At the r²SCAN level, FeSc2 in P-1 shows a unit cell volume (Z = 2) of 119.0 Å³.
At the GGA-PBEsol level, lithium metaarsenate in R-3c shows a unit cell volume (hexagonal axes) of 330.2 Å³, a number of atoms in the cell of 30 and a volume per atom of 11.01 Å³.
At the r²SCAN+rVV10 level, Ba2(C2HO4)2(C2O4)·2H2O in P21/c shows a unit cell volume of 660.2 Å³ and a number of formula units Z of 2.
At the GGA-PBEsol level, Ti2AlN3 in P63mc shows a unit cell volume of 138.0 Å³ and a number of atoms in the cell of 12.
At the r²SCAN+rVV10 level, Al5GaSb6 in P-4m2 shows a unit cell volume of 350.5 Å³ and a number of formula units Z of 1.
At the GGA-PBE level, AuLi3N4 in P4/mmm shows a unit cell volume of 89.28 Å³ and a number of atoms in the cell of 8.
According to PET-OMat-S (machine-learned potential), NiPt2IrSi4 in Pm has a unit cell volume of 115.1 Å³ and a number of formula units Z of 1.
At the GGA-PBEsol level, iron(III) telluride in P-31c shows a unit cell volume of 397.8 Å³, a number of formula units Z of 4 and a volume per atom of 19.89 Å³.
At the HSE06 level, KLi2As in R-3m shows a unit cell volume (hexagonal axes, 12 atoms) of 284.5 Å³.
At the r²SCAN level, Fe4Pd5 in P63/mcm shows a unit cell volume of 254.0 Å³, a number of formula units Z of 2 and a volume per atom of 14.11 Å³.
At the PET-OMat (a learned potential that was trained on PBE), at its own relaxed structure and not DFT's level, D022 vanadium trialuminide shows a unit cell volume of 117.8 Å³, a number of formula units Z of 2 and a volume per atom of 14.72 Å³.
At the BKS (force field) level, moganite (silica) (remark: doubtful) shows a unit cell volume of 436.3 Å³ and a number of formula units Z of 12.